First-principles data

* CuTb₂Ge₄O₁₂ (P-1): r2SCAN+U Curie Weiss temperature without 4f moments -0.85 K